DFT results

Task: estimate the r2SCAN result for Mg2Co3Sb [R-3m].
Answer: modulus of rigidity (G) 61.9 GPa, Young modulus 155 GPa, Poisson ratio (ν) 0.25, theoretical density 6.26 g/cm³, incompressibility K 105 GPa and elastic anisotropy (universal index) 0.24

Task: estimate the r2SCAN+U result for AgScCr2O7 [C2].
Answer: modulus of rigidity (G) 32.7 GPa, Young modulus 88.3 GPa, Poisson ratio (ν) 0.35, theoretical density 4.14 g/cm³, incompressibility K 95.3 GPa and elastic anisotropy (universal index) 1.1

Q: What does r2SCAN give for Mg7Au2 [P-3m1]?
A: The modulus of rigidity (G) is 20.3 GPa, the Young modulus is 54.4 GPa, the Poisson ratio (ν) is 0.34, the theoretical density is 5.24 g/cm³, the incompressibility K is 56.3 GPa and the elastic anisotropy (universal index) is 2.0.

Task: estimate the r2SCAN result for Zr3Fe8Ir [R3m].
Answer: modulus of rigidity (G) 86.2 GPa, Young modulus 219 GPa, Poisson ratio (ν) 0.27, theoretical density 8.84 g/cm³, incompressibility K 158 GPa and elastic anisotropy (universal index) 0.08

Task: estimate the r2SCAN result for YFe2SiP [I4mm].
Answer: modulus of rigidity (G) 86.5 GPa, Young modulus 208 GPa, Poisson ratio (ν) 0.21, theoretical density 5.83 g/cm³, incompressibility K 117 GPa and elastic anisotropy (universal index) 0.30

Task: estimate the r2SCAN+U result for Li4NiRuO6 [C2].
Answer: modulus of rigidity (G) 72.1 GPa, Young modulus 178 GPa, Poisson ratio (ν) 0.24, theoretical density 4.54 g/cm³, incompressibility K 112 GPa and elastic anisotropy (universal index) 0.46

Q: What does r2SCAN give for NdEuON [P4/mmm]?
A: The modulus of rigidity (G) is 86 GPa and the Young modulus is 211 GPa.

Task: estimate the r2SCAN result for Sc4ZrN4 [R-3m].
Answer: modulus of rigidity (G) 93 GPa and Young modulus 235 GPa